Computed values

With DFT (PBEsol), we obtain for Zr6CAs [R-3] a lowest zone-center optical phonon frequency (negative if imaginary) of 61.30 cm-1.
With PET-OMat-S (machine-learned potential), we obtain for FePtF6 [R-3] a lowest zone-center optical phonon frequency (negative if imaginary) of 112.3 cm-1.
With DFT (PBEsol), we obtain for Ti2HfN3 [Immm] a lowest zone-center optical phonon frequency (negative if imaginary) of 171.1 cm-1, a λ of 0.684 and an electronic mean free path at T = 300 K of 4.030 nm.
Calculations on ordered Mg1.5Zn0.5In [P4/mmm] with DFT (PBEsol) yield a lowest zone-center optical phonon frequency (negative if imaginary) of 39.05 cm-1.
With DFT (PBEsol), we obtain for CuIn3P2Se2 [P-4m2] a lowest zone-center optical phonon frequency (negative if imaginary) of 46.85 cm-1.
With hybrid DFT (HSE06), we obtain for B20 NiSi [P213] (-3% biaxial strain in the (001) plane, other dimensions held) a lowest zone-center optical phonon frequency (negative if imaginary) of 94.84 cm-1.
Calculations on NiO2 [P63mc] (+1.5% biaxial strain in the (0001) plane) with HSE06+D3 yield a lowest zone-center optical phonon frequency (negative if imaginary) of 30.63 cm-1.
Calculations on BiPTl2 [I-42d] with PET-OMAD-S (machine-learned potential) yield a lowest zone-center optical phonon frequency (negative if imaginary) of 17.59 cm-1.
Calculations on Br6Cu2Sn [R-3] with HSE06+D3 yield a lowest zone-center optical phonon frequency (negative if imaginary) of 42.84 cm-1.
Calculations on Sc2ZrGaC [P4/mmm] (on the lattice of Sc2TiGaC) with HISS yield a lowest zone-center optical phonon frequency (negative if imaginary) of 147.4 cm-1.
Calculations on NiB [Cmcm] with HSEsol yield a lowest zone-center optical phonon frequency (negative if imaginary) of 205.9 cm-1.
With DFT (r2SCAN), we obtain for InAlS3 [R3c] (-3% uniaxial strain along [0001]) a lowest zone-center optical phonon frequency (negative if imaginary) of 90.06 cm-1, an average lattice thermal conductivity at 300 K of 4.009 W/m-K, a phonon thermal conductivity κph in the plane normal to c at 300 K of 3.647 W/m-K, a c-axis component of the lattice thermal conductivity tensor at 300 K of 4.731 W/m-K and a mean κ_lat of the monoisotopic crystal at T = 300 K of 4.016 W/m-K.
Calculations on Ag2LaY [Amm2] with SevenNet-0 (machine-learned potential) yield a lowest zone-center optical phonon frequency (negative if imaginary) of 49.91 cm-1.
Calculations on MgLaCu2 [Fm-3m] with PET-OMAD-S (machine-learned potential) yield a lowest zone-center optical phonon frequency (negative if imaginary) of 61.58 cm-1.
Calculations on B2S6SnTi [R-3] (-0.5% biaxial strain in the (0001) plane) with DFT (LDA) yield a lowest zone-center optical phonon frequency (negative if imaginary) of 40.40 cm-1.
Calculations on C7H4NiO2S7 [C2/c] (at 1 GPa) with rVV10 yield a lowest zone-center optical phonon frequency (negative if imaginary) of 39.07 cm-1.